Calculations on hydrogen in an interstitial position in Ag$_2$CaSiS$_4$ in No. 23 with the study of a defect in DD-RSH-CAM (in r2SCAN+rVV10's lattice) yield a donor level below the CBM (DD-RSH-CAM) of 1.32 eV, an E$_A$ − E$_{VBM}$ of the defect (DD-RSH-CAM) of 0.62 eV and a deepest defect level from the nearest band edge (DD-RSH-CAM) of 0.62 eV.